Simulation summary

crystal & symmetry & case & method & result \\
\hline
BiSc$_{3}$N$_{2}$ & P6$_{3}$/mmc, hexagonal & - & r²SCAN & N 2p electron count per atom (filled states) 4.2; occupied N 2p band centre relative to E$_{F}$ -4.37 eV \\
Ba3SiS5 & Pnma & (011) surface, ending in S over Ba & r2SCAN+rVV10 & shift of the outer S atoms toward the vacuum, relative to the slab midplane -0.20 Å \\
Cr$_{3}$AlC & Pm$\bar{3}$m, cubic & - & r²SCAN & Cr 3d electron count per atom (filled states) 5.1; occupied Cr 3d band centre relative to E$_{F}$ -2.23 eV; Al 3p electron count per atom (filled states) 2.3; occupied Al 3p band centre relative to E$_{F}$ -2.94 eV; C 2p electron count per atom (filled states) 3.3; occupied C 2p band centre relative to E$_{F}$ -4.82 eV \\
BaLa$_{2}$In$_{2}$O$_{7}$ & P4$_{2}$/mnm, tetragonal & lanthanum vacancy & HSE & (+/0) CTL above the VBM 0.55 eV; (+/0) CTL below the CBM 3.54 eV \\
rubidium hexafluororuthenate(V) & R$\bar{3}$m, rhombohedral & - & r²SCAN & modulus of rigidity 8.4 GPa; Young's modulus (Y) 22.0 GPa; Poisson ratio 0.31; mass per unit volume 3.85 g/cm^3; bulk modulus 19.1 GPa; universal anisotropy index (5G_V/G$_{R}$ + K$_{V}$/K$_{R}$ − 6) 2.2 \\
P63mc BeO(10-10) on I4/mmm Sr4As2O(110) & - & - & r2SCAN+rVV10 with HSE06 band edges & VBO (film relative to the substrate) -4.59 eV; CBO (film relative to the substrate) 3.26 eV \\
La2ScAlO6 & I4/m & - & MACE-MPA-0+D3(BJ) (machine-learned potential) & V/N 12.0 Å3/atom \\
TlMgRu2O8 & C2/m & - & r²SCAN & (ρλ)_max (worst transport axis) 163 ×10⁻¹⁶ Ω m²; transport spin polarization P$_{t}$ 100 % \\
Ca$_{2}$NiRuSn$_{4}$ & Amm2, orthorhombic & - & r²SCAN & Ca-3d N(E$_{F}$) per eV per Ca atom 0.23; Ni-3d N(E$_{F}$) per eV per Ni atom 0.34; Ru-4d N(E$_{F}$) per eV per Ru atom 0.72; Sn-5s N(E$_{F}$) per eV per Sn atom 0.045; Sn-5p N(E$_{F}$) per eV per Sn atom 0.26 \\
RhGa$_{0.5}$Mg$_{0.5}$ & Pm$\bar{3}$m, cubic & substitutionally disordered alloy & r²SCAN & formation enthalpy -0.71 eV per atom \\
Rb$_{2}$CdTiS$_{4}$ & Pmmn, orthorhombic & - & HSE & calculated electronic band gap 2.81 eV \\
Tl$_{3}$VSe$_{4}$ & I$\bar{4}$3m, cubic & hole transport & HSE06+SOC & Seebeck coefficient S at T = 900 K and doping concentration 1e+18 cm⁻³ 815 μV/K; Seebeck coefficient S at T = 900 K and doping concentration 1e+19 cm⁻³ 617 μV/K; Seebeck coefficient S at T = 900 K and doping concentration 1e+20 cm⁻³ 418 μV/K; Seebeck coefficient S at T = 900 K and doping concentration 1e+21 cm⁻³ 221 μV/K \\
ZnBeSe2 & Pmn21 & holes & r2SCAN+SOC & Seebeck coefficient S at room temperature and doping concentration 1e+18 cm⁻³ 447 μV/K; Seebeck coefficient S at room temperature and doping concentration 1e+19 cm⁻³ 255 μV/K; Seebeck coefficient S at room temperature and doping concentration 1e+20 cm⁻³ 100 μV/K; Seebeck coefficient S at room temperature and doping concentration 1e+21 cm⁻³ 38 μV/K \\
LaAu$_{2}$Sn & P6$_{3}$/mmc, hexagonal & - & r²SCAN & formation enthalpy -0.78 eV per atom \\
La$_{12}$MgFe$_{6}$ & Im$\bar{3}$, cubic & - & r²SCAN & N(E$_{F}$) 0.95 per eV per atom \\
FeV$_{4}$S$_{8}$ & P6$_{3}$/mmc, hexagonal & - & r²SCAN & maximum integrated spin magnetization within an atomic sphere 3.18 μ_B; total energy of the lowest non-AM ordering minus that of the lowest AM ordering -58 meV per magnetic atom \\